Calculated properties

Calculations on Ba2Ga2Ge [C2/m] with r2SCAN yield a colour CIELAB (L*) of 73, a colour CIELAB (a*) of -1, a colour CIELAB (b*) of 2 and a colour CIELAB (C*) of 2.
With r2SCAN, we obtain for TaNb2Ir [P42/mmc] a colour CIELAB (L*) of 84, a colour CIELAB (a*) of 0.00, a colour CIELAB (b*) of 0.00 and a colour CIELAB (C*) of 0.00.
Calculations on La2IrS [R-3m] with r²SCAN+rVV10 yield a colour CIELAB (L*) of 67, a colour CIELAB (a*) of 1, a colour CIELAB (b*) of -3 and a colour CIELAB (C*) of 3.
With r2SCAN, we obtain for ZrRuAs [Pnma] a colour CIELAB (L*) of 76, a colour CIELAB (a*) of -1, a colour CIELAB (b*) of 3 and a colour CIELAB (C*) of 3.
Calculations on ErPd2Si2 [I4/mmm] with r2SCAN yield a colour CIELAB (L*) of 78, a colour CIELAB (a*) of 3, a colour CIELAB (b*) of 11 and a colour CIELAB (C*) of 11.
Calculations on BaCaGa [C2/m] with r2SCAN yield a colour CIELAB (L*) of 77, a colour CIELAB (a*) of 2, a colour CIELAB (b*) of 4 and a colour CIELAB (C*) of 4.
Calculations on TmAuAl [Pnma] with r2SCAN yield a colour CIELAB (L*) of 79, a colour CIELAB (a*) of 0.00, a colour CIELAB (b*) of 9 and a colour CIELAB (C*) of 9.
With r²SCAN+rVV10, we obtain for La4Sb3As [Cmmm] a colour CIELAB (L*) of 65, a colour CIELAB (a*) of 0.00, a colour CIELAB (b*) of -4 and a colour CIELAB (C*) of 4.
Calculations on MgZn17In [R3m] with r2SCAN yield a colour CIELAB (L*) of 93, a colour CIELAB (a*) of 0.00, a colour CIELAB (b*) of -1 and a colour CIELAB (C*) of 1.
Calculations on Y2PtSi2 [P4/mbm] with r2SCAN yield a colour CIELAB (L*) of 76, a colour CIELAB (a*) of 2, a colour CIELAB (b*) of 0.00 and a colour CIELAB (C*) of 2.
With r2SCAN, we obtain for LaY2InC [P4/mmm] a colour CIELAB (L*) of 74, a colour CIELAB (a*) of 2, a colour CIELAB (b*) of -4 and a colour CIELAB (C*) of 4.
With r2SCAN, we obtain for YZn4 [Cmcm] a colour CIELAB (L*) of 75, a colour CIELAB (a*) of 15, a colour CIELAB (b*) of 5 and a colour CIELAB (C*) of 16.